Computed values

Compound	Space group	Functional	Remark	Result
Er9Fe10Ge10	Immm	r2SCAN	4f moments left out	net magnetic moment 0.00 μB per formula unit
TiBeP	P4/nmm	r2SCAN	-	magnetic moment per formula unit 0.00 μB
NdCuAl	P-62m	r2SCAN	4f moments left out	total magnetic moment 0.00 μB/formula unit
Ba3RhPt2As3	P-62m	r2SCAN	-	net moment 0.00 μB per formula unit
BaLaZr2AsO5	P4/nmm	r2SCAN	-	net moment 0.00 μB/formula unit
PaCoGe	P63mc	r2SCAN	-	net magnetic moment 0.00 μB/formula unit
Co2Pt4AuCu	P4mm	r2SCAN	-	total spin moment 5.31 μB/formula unit
K2InPuBr6	P21/c	r2SCAN+U	-	net magnetic moment 5.0 μB/formula unit
SrCu3Ge4O12	Im-3	vdW-DF2	-	magnetic moment 3.0 μB/formula unit
K2GaSbSe4	C2	r2SCAN	-	magnetic moment 0.00 μB per formula unit
ScMn3FePt5	I41md	r2SCAN	the magnetic order is undecided	magnetic moment 0.00 μB per formula unit
KNa2Sc2O4F	R-3m	BEEF-vdW	-	magnetic moment 0.00 μB/formula unit
VRu2Si	Fm-3m	r2SCAN	not the ground state	total spin moment 1.0 μB per formula unit
chromium(III) vanadate	P2/c	r2SCAN+U	-	total spin moment per formula unit 0.00 μB
TlLu(PO4)2	C2/m	HSE06	-	magnetic moment 0.00 μB per formula unit
InBi2Te	P-3m1	r2SCAN+rVV10	-	net moment per formula unit 0.00 μB
LiFeRhF6	P42nm	PBE+U	another spin order may be lower	net moment 4.00 μB per formula unit
Ti2WCo3AlGe2	Pm	HSE06	another spin order may be lower	total spin moment 2.92 μB/formula unit
Sr2NiO3	Immm	optPBE-vdW	-	net magnetic moment 0.16 μB/formula unit
antiperovskite Co3CuN	-	OFR2	-	total magnetic moment 4.48 μB per formula unit
TiCoPtAl	Pmmm	PBEsol	another spin order may be lower	total spin moment 0.89 μB per formula unit
Mn5Al2Si3	Cmmm	r2SCAN	-	total spin moment 0.00 μB/formula unit
Zr2Si2SbTe	P4mm	r2SCAN	-	net magnetic moment 0.00 μB/formula unit
ZnVO3	Cmcm	BEEF-vdW	-	net moment 1.0 μB per formula unit